DFT results

compound  symmetry  method  heat capacity at constant volume (50 K) [J/(mol K)]  heat capacity at constant volume (100 K) [J/(mol K)]  heat capacity at constant volume (200 K) [J/(mol K)]  heat capacity at constant volume (298 K) [J/(mol K)]  heat capacity at constant volume (600 K) [J/(mol K)]  heat capacity at constant volume (1000 K) [J/(mol K)]
BaSr3Si2  Pmc21  r2SCAN  69.6  114.6  139.2  144.6  148.2  149.4